Computed values

formula	space group	system	method	remark	result
Ac3Mn2PuN6	C2/m	-	r2SCAN meta-GGA	-	net magnetization 0.00 μB per atom
zinc-blende indium(III) antimonide	F4̄3m	Co-on-In substitution (CoIn), under the most favorable growth conditions for the defect	r2SCAN+rVV10 with HSE06 band edges	further charges may be stable	energy of formation for net charge -1 with the electron chemical potential at the VBM 1.57 eV; energy of formation for net charge -2 with the electron chemical potential at the VBM 2.39 eV
SiC (silicon carbide)	P6₃mc	P-on-C substitution (PC), 2a site (0, 0, 0.3), most favorable growth conditions for the defect	r2SCAN with HSE06 band edges	further charges may be stable	formation energy ΔEf with the Fermi level at the center of the bandgap 1.37 eV
NdPt₂	Fd3̄m	-	r2SCAN meta-GGA	-	Nd 5d projected DOS at the Fermi level (states/eV per Nd atom) 0.31; Pt 5d projected DOS at the Fermi level (states/eV per Pt atom) 0.15
BaIn₂Se₂S₂	Cccm	600 K	r2SCAN+rVV10	-	a-axis κph within one 100 nm crystallite 1.3 W/(m·K); intragrain lattice thermal conductivity along b for a grain size of 100 nm 0.81 W/(m·K); intragrain lattice thermal conductivity along c for a grain size of 100 nm 0.77 W/(m·K)
In2Se3-oct/HfS₃ van der Waals heterostructure	-	-	HSE06 with r2SCAN's spin-orbit shift	-	computed Eg(HfS₃) 1.937 eV; computed Eg(In₂Se₃-oct) 1.504 eV
CsMo3O8	P-3m1	-	HSE06 hybrid DFT	-	computed smallest direct gap 2.40 eV
Nb (niobium metal)	Cccm	-	r2SCAN meta-GGA	-	energy of the highest-frequency phonon mode 30 meV
Ba₃Pt₂	P3̄m1	-	r2SCAN meta-GGA	-	mean Bader effective charge QB of Ba 1.12 e; mean Bader effective charge QB of Pt -1.68 e
KHgSb	P6₃/mmc	n-type conduction	HSE06 with spin–orbit coupling	-	thermoelectric power at 600 K and a carrier density of 1e+18 cm⁻³ -200 uV/K; thermoelectric power at 600 K and a carrier density of 1e+19 cm⁻³ -206 uV/K; thermoelectric power at 600 K and a carrier density of 1e+20 cm⁻³ -76 uV/K
wurtzite gallium(III) nitride	-	Sn diffusing interstitially, +2 charge state	RPA+ on HSE06's orbitals	this method missed its lab check	ΔEm for migration in the (0 0 1) plane 1.24 eV
MoAl₂	Cmmm	-	LAK	doubtful: it includes the strain energy of another functional's geometry	E_f -0.23 eV per atom
Pb₂Cd₂S₃Te	Pm	+4.5% strain applied along the [010] axis	r2SCAN+SOC	-	cell volume per atom 30.7 Å3/atom
K3AlGa2O6	C2/m	-	DFT (PBEsol)	-	computed direct gap Eg,dir 3.747 eV
Mg₅SeS₄	I4/mmm	N-on-Se substitution (NSe)	r2SCAN with HSE06 band edges	further charges may be stable	ZPL of the conduction-band-to-defect transition (initial charge state 0) 2.85 eV; relaxation energy for electron capture in charge state 0 0.53 eV; average phonon energy for electron capture in charge state 0 38 meV; S (Huang–Rhys, lower bound) for e⁻ capture at q = 0 13.8; classical CC-diagram barrier to nonradiative electron trapping by a defect of charge 0 2.56 eV; vertical emission energy for radiative electron capture by the 0 state 2.33 eV
HfTiF₆	R3̄m	-	r2SCAN+U	-	average Hf vibrational frequency ωav 169 cm^-1; average Ti vibrational frequency ωav 263 cm^-1; average F vibrational frequency ωav 272 cm^-1